DFT results

compound  space group  theory  result
Cu3PS4 (copper(I) tetrathiophosphate)  P-43m  PET-OMAD-S (machine-learned potential)  unit-cell volume (8 atoms) 134.0 Å³
MoAu5  Amm2  PET-OMat-S (machine-learned potential)  unit-cell volume (12 atoms) 209.7 Å³
InPt2Mg  P4/mmm  PET-MAD-S 1.6 (machine-learned potential)  unit-cell volume 66.13 Å³; number of formula units Z 1
AlCuRu2  P2/m  MACE-MPA-0 (machine-learned potential)  unit-cell volume (4 atoms) 54.33 Å³; volume per atom 13.58 Å³
AgCu8  C2/m  DFT (r2SCAN)  unit-cell volume 218.7 Å³; number of formula units Z 2; volume per atom 12.15 Å³
RuAcO4Cl  C2/m  DFT (r2SCAN)  unit-cell volume 576.8 Å³; number of formula units Z 4; volume per atom 20.60 Å³
Al2(CN2)3  R-3c  hybrid DFT (HSE06)  unit-cell volume (hexagonal axes, 66 atoms) 704.9 Å³
VZrSi2  Pmc21  MACE-MPA-0 (machine-learned potential)  unit-cell volume (Z = 2) 126.1 Å³
β-GaO(OH)  Pmn21  DFT (r2SCAN)  unit-cell volume 63.04 Å³; number of formula units Z 2
Pd3Ge2O5  P321  DFT (r2SCAN)  unit-cell volume 178.9 Å³; number of atoms in the cell 10; volume per atom 17.89 Å³
NO2F (nitryl fluoride)  Fdd2  r2SCAN+rVV10  unit-cell volume (32 atoms) 427.8 Å³; volume per atom 13.37 Å³
MgHgO2  P3m1  DFT (LDA)  unit-cell volume 55.56 Å³; number of formula units Z 1
KAgBiCl6  C2  DFT (LDA)  unit-cell volume 505.6 Å³; number of atoms in the cell 18
Rb2PaNpTe4  P2/m  r2SCAN+rVV10  unit-cell volume 303.8 Å³; number of atoms in the cell 8
Sn6Cu4AuCo  P-3m1  DFT (PBEsol)  unit-cell volume 222.5 Å³; number of formula units Z 1; volume per atom 18.54 Å³
La5Ag4Cu  P4/mmm  MACE-MPA-0 (machine-learned potential)  unit-cell volume 273.7 Å³; number of formula units Z 1; volume per atom 27.37 Å³
BiAc2K3Se6  C2/m  r2SCAN+rVV10  unit-cell volume (Z = 2) 783.4 Å³
Ca2TeSe  P4/mmm  PET-OMAD-S (machine-learned potential)  unit-cell volume 113.4 Å³; number of atoms in the cell 4
In2Al3N5  R-3m  DFT (PBE)  unit-cell volume (hexagonal axes) 307.6 Å³; number of formula units Z 3
Ta2PbLi2O7  I4/mmm  DFT (PBEsol)  unit-cell volume (24 atoms) 284.7 Å³
NiCo2Ir3La18  P-1  DFT (PBEsol)  unit-cell volume (Z = 1) 779.2 Å³
RuW  P4/mmm  r2SCAN+rVV10  unit-cell volume 29.42 Å³; number of atoms in the cell 2; volume per atom 14.71 Å³
AlPtHf  Pnma  DFT (r2SCAN)  unit-cell volume 208.7 Å³; number of atoms in the cell 12; volume per atom 17.39 Å³
Mg2HfZn3  P4/mmm  r2SCAN+SOC  unit-cell volume 103.7 Å³; number of atoms in the cell 6; volume per atom 17.28 Å³